Computed values

Formula; Symmetry; Theory; Electron effective mass [m_0]
C12H8O14Sr2; P-1, no. 2; r2SCAN+rVV10; 7.10